formula	symmetry	system	theory	remark	substitution energy [eV]
15R-carborundum	-	Sn_Si (site 3 of 5), substituted fraction x = 1/20	PBEsol	-	3.1
In₃ZnAsTe₄	P1, no. 1	Al_Zn, substituted fraction x = 1/4	SG4	doubtful: it includes the strain energy of another functional's geometry	0.5
Sc4Pd2AuGa	R-3m	Zn substituting for Ga, 1 in 4	PBEsol	-	0.6
Zn₃HgSe₂Te₂	R3m, no. 160	Cd_Zn (site 2 of 3), substituted fraction x = 1/12	r2SCAN	-	-0.1
Ca2CuO3	Immm	P substituting for O (next to 2 Cu), 1 in 15	r2SCAN+D3(BJ)	-	6.2
Heusler AlRu₂Nb	-	Sn_Al, substituted fraction x = 1/8	PBEsol	-	1.3
Mg6In2N	P4/mmm	Sn substituting for In, 1 in 8	PBEsol	-	-0.3
monoclinic diarsenic tritelluride	-	Zr_Te (site 1 of 3), substituted fraction x = 1/18	PET-OMat-S (machine-learned potential)	doubtful: it includes the strain energy of another functional's geometry	0.2
Al₂Au₅	P1̄, no. 2	Sn_Al, substituted fraction x = 1/8	r2SCAN	doubtful: it includes the strain energy of another functional's geometry	0.8
Ba2Pd4SbBi3	C222	Ge substituting for Bi (4-fold site), 1 in 9	r2SCAN+SOC	doubtful: it includes the strain energy of another functional's geometry	-0.2
triiron silicide	Fm3̄m, no. 225	Os_Fe (next to 4 Fe and 4 Si), substituted fraction x = 1/24	MACE-MPA-0 (machine-learned potential)	-	0.5
Ag₁₆Ca₆N	Im3̄m, no. 229	Hf_Ca, substituted fraction x = 1/12	r2SCAN+SOC	doubtful: it includes the strain energy of another functional's geometry	1.1
InY₃O	P6₃/mmc, no. 194	S_O, substituted fraction x = 1/6	r2SCAN+D3(BJ)-ATM	-	2.9
fluorite-type gold dialuminide	-	Cd_Au, substituted fraction x = 1/8	PBEsol	-	2.1
Au₃LiNa₂	P6₃/mmc, no. 194	K_Na, substituted fraction x = 1/12	optB88-vdW	doubtful: it includes the strain energy of another functional's geometry	0.3
barium iridium trioxide	C2/c, no. 15	Ca_Ba (10-fold site), substituted fraction x = 1/6	SevenNet-l3i5 (machine-learned potential)	-	0.1
Ga₄Co₃Fe	P4/mmm, no. 123	Si_Ga (next to 4 Co and 4 Fe), substituted fraction x = 1/16	PBEsol	-	-0.8
D03 Fe₃Ge	-	Cr_Ge, substituted fraction x = 1/8	r2SCAN	doubtful	0.4
γ-titanium monoaluminide	-	Si_Ti, substituted fraction x = 1/16	PBEsol	-	0.0
NaMg2AlS4	I-42m	In substituting for Al, 1 in 8	r2SCAN	-	1.5
Zn₆NbZr	P4/mmm, no. 123	Mg_Zn (next to 4 Nb and 8 Zn), substituted fraction x = 1/24	vdW-DF-cx	doubtful: it includes the strain energy of another functional's geometry	0.5
Rb4HfTe4	I-42m	S substituting for Te, 1 in 16	HSE06	-	-0.6
stannite copper cadmium tin selenide	-	Ta_Sn, substituted fraction x = 1/4	r2SCAN	-	0.0
Al₅InSc₆	C2/m, no. 12	Si_Al (site 3 of 3), substituted fraction x = 1/10	SevenNet-0 (machine-learned potential)	-	-0.5